First-principles data

| Formula | Symmetry | Method | First-order pressure coefficient of the electronic gap [meV/GPa] | Calculated volume deformation potential of the band gap a$_V$ [eV] | Calculated dE_g^dir/d ln V [eV] | Bulk modulus of elasticity [GPa] |
|---|---|---|---|---|---|---|
| Rb3TeF | Pm-3m | r²SCAN+rVV10 | 182 | -4.10 | -4.10 | 22.5 |
| stillwellite-type BaBAsO$_5$ | - | DFT (r2SCAN) | 35.5 | -2.94 | -2.94 | 82.8 |
| Li3In2(PO4)3 | R-3 | DFT (r2SCAN) | 58.9 | -5.55 | -6.16 | 94.2 |